First-principles data

Crystal  Symmetry  Theory  Density of states effective mass for electrons [m_e]  Effective density of states at the conduction band edge at 300 K [per cm³]  Splitting between the lowest and second-lowest conduction bands [eV]  Hole effective mass m_p* [m_e]  m_dh* [m_e]  N_V (300 K) [per cm³]
Rb2U3HfO12  R-3m  DFT (r2SCAN)  14  1.3e+21  0.01  2.3  5.5  3.2e+20